Task: estimate the r2SCAN+rVV10 result for C₁₄H₁₂N₂O₄ (P-1).
Answer: electron density of states mass 3.0 m_e, effective density of conduction states at 300 K 1.3e+20 per cm³, distance to the next conduction band 0.18 eV, hole mass 29 m_e, hole density of states mass 17 m_e and effective density of valence states at 300 K 1.8e+21 per cm³